Calculations on ordered Pd2OBr0.25Cl1.75 (space group P1) with r²SCAN yield a magnetic moment per atom of 0.0 μB per atom.
Calculations on C2 Mg1 Mn1 O6 (space group R-3) (for T = 600 K) with r2SCAN+U yield a lattice contribution to the thermal conductivity along a within one grain of size 100 nm of 4.0 W/m·K, a κ_L along b in a single 100 nm grain of 4.0 W/m·K and a lattice thermal conductivity along the c axis within a single 100 nm grain of 3.0 W/m·K.
Calculations on Au3 Ga1 La3 (space group C2/m) with r²SCAN yield an electric field gradient (EFG) V_zz at gallium nuclei of 5.90 ×10²¹ V/m², an EFG asymmetry parameter η at the Ga site of 0.33, a size of the Ga NMR quadrupolar coupling C_Q of 24.4 MHz and a highest Ga NQR frequency of 12.4 MHz.
Calculations on Cu1 Mg1 Rh1 Zn1 (space group Pmmm) with r²SCAN yield a formation energy of -0.3 eV/atom.
With MN15-L, we obtain for Ag1 Al1 S2 (space group P3m1) a median photon energy of the optical transitions of 6.800 eV.
Calculations on Cr1 K2 N4 V1 (space group I-4) with r²SCAN yield a volume of 16 Å3/atom.
Calculations on D019 Ti3Al with r²SCAN yield a formation energy of -0.3 eV/atom. As measured, it has a formation enthalpy of -100.4 kJ/mol (300 K).
Calculations on NiAlIO6 (space group P42nm) with r²SCAN yield a spacing between the uppermost valence band and the next one of like spin of 0.00 eV.
Calculations on ordered CoSb2.25As0.75 (space group R-3) with r2SCAN+rVV10 yield a magnetic moment per atom of 0.0 μB per atom.
With r²SCAN, we obtain for Ag1 Au2 Mg3 Pt2 (space group R-3m) a volume of 17 Å3/atom.
With r2SCAN+rVV10, we obtain for 2H-InAs a mass-specific heat capacity at 300 K of 0.251 J g⁻¹ K⁻¹.
With r2SCAN+U+rVV10, we obtain for RbBiMnCl6 (space group P-31c) a magnitude of the Mn spin magnetic moment with spin-orbit coupling of 4.50 μB and a net spin moment μ_S from a spin-orbit calculation of 5.00 μB per formula unit.
Calculations on Hf1 O1 S1 (space group P4/nmm) with r²SCAN yield an energy above the hull (EAH) of 56 meV/atom, a crystal binding energy relative to isolated atoms of 6.80 eV/atom, a ρ_calc of 9.30 g/cm^3 and a formation energy with SOC of -2.744 eV/atom.
Calculations on Al on Hf's site next to F on O's site in HfO2 (space group Pca21) with PBE0 yield an E_bind for Al_{Hf}× + F_{O}• → (Al_{Hf}–F_{O})• (> 0 is attractive) of 0.23 eV, an E_bind for Al_{Hf}′ + F_{O}• → (Al_{Hf}–F_{O})× (> 0 is attractive) of 0.59 eV and an E_bind for Al_{Hf}′ + F_{O}′ → (Al_{Hf}–F_{O})′′ (> 0 is attractive) of 0.49 eV.
With r²SCAN, we obtain for Ba1 I1 Ni1 O6 (space group P312) a Ni magnetic moment of 0.86 μB.
With r2SCAN+rVV10, we obtain for Se1 Te2 (space group R3m) (biaxially strained by +2.4% in the (0001) plane) a volume of 32 Å3/atom.